| compound | space group | theory | remark | result |
|---|---|---|---|---|
| beta-elemental tin | - | PET-OMAD-S (machine-learned potential) | - | cell volume 107.1 Å³; number of atoms in the cell 4; volume per atom 26.78 Å³ |
| cubic SrTiO3 | Pm-3m | PBEsol+U | - | cell volume 59.21 Å³; number of formula units Z 1 |
| LiMgH3 | R3c | DFT (PBEsol) | - | cell volume (hexagonal axes, Z = 6) 275.9 Å³ |
| Ba3Ho2P4S16 | Pbcn | DFT (PBE) | - | cell volume 2578 Å³; number of atoms in the cell 100 |
| LiBiO₂ | No. 129 | HSE06+D3 | - | cell volume (8 atoms) 110.7 Å³ |
| Ti₂Pd₄Ni₂B | No. 139 | HSE06 hybrid DFT | doubtful | cell volume 242.2 Å³; number of atoms in the cell 18 |
| YCo₂Ni₂Sn | No. 65 | DFT-LDA | - | cell volume (Z = 2) 170.7 Å³; volume per atom 14.23 Å³ |
| TlGaCl6 | R-3 | TM | - | cell volume (hexagonal axes) 555.4 Å³; number of atoms in the cell 24; volume per atom 23.14 Å³ |